We ran r²SCAN on anatase-type SnO2 and found that its hole mass in the heaviest direction is 9.82 mₑ, its holes' distance to the next band at their edge is 0.00 eV, its electrons' least distance to the next band, among the states near their edge is 3.93 eV and its holes' least distance to the next band, among the states near their edge is 0.00 eV.